zinc-blende cadmium(II) selenide (F-43m, #216); DFT (r2SCAN); total magnetic moment: 0.00 μB/formula unit
PdSn3 (Cmce, #64); DFT-PBE; total magnetic moment: 0.00 μB/formula unit
BiSc2O2 (I4/mmm, #139); DFT (r2SCAN); total magnetic moment: 0.00 μB/formula unit
ZnAlSbTe (Pmn21); r²SCAN+rVV10; total magnetic moment: 0.00 μB/formula unit
beta-iron monoboride (Pnma, #62); DFT (LDA); total magnetic moment: 1.05 μB/formula unit
NaSn2SbS4 (Cm, #8); DFT (r2SCAN); total magnetic moment: 0.00 μB/formula unit
La2RhSi2 (C2/m, #12); DFT (r2SCAN); total magnetic moment: 0.00 μB/formula unit
Zr2GeAsTe2 (P-4m2); r²SCAN+D4; total magnetic moment: 0.00 μB/formula unit
W2VS5Te (Cm, #8); DFT (LDA); total magnetic moment: 0.00 μB/formula unit
GdRuIn5 (P4/mmm, #123); r²SCAN+rVV10; total magnetic moment: 0.00 μB/formula unit
UAl5 (Cmmm); DFT (r2SCAN); total magnetic moment: 0.00 μB/formula unit
NaOsF6 (R-3, #148); DFT-PBEsol (remark: other calculations of this phase find no net moment); total magnetic moment: 3.00 μB/formula unit
Ba2MnS4 (Fmmm); DFT (r2SCAN) (remark: not the ground state); total magnetic moment: 0.00 μB/formula unit
AlSiO3 (P-31m, #162); r²SCAN+rVV10; total magnetic moment: 0.00 μB/formula unit
Sn2Cr3Se8 (C2/m, #12); DFT-PBEsol (remark: other calculations of this phase find no net moment); total magnetic moment: 7.98 μB/formula unit
AgSn5Sb3P (R3m, #160); r²SCAN+rVV10; total magnetic moment: 0.00 μB/formula unit